Computed values

r2SCAN predicts that Ca2InRuO6 (P2_1/c, no. 14) has an E_f of -2.23 eV atom⁻¹.

r2SCAN gives YMg4 (I4/m, no. 87) a mean Y Bader volume of 24.8 Å^3 and a mean Mg Bader volume of 24.6 Å^3.